Calculated properties

[DFT-LDA] demicheleite-(Cl) (BiSCl) in Pnma, orthorhombic: volume of the conventional unit cell (12 atoms) = 288.7 Å³, volume per atom = 24.06 Å³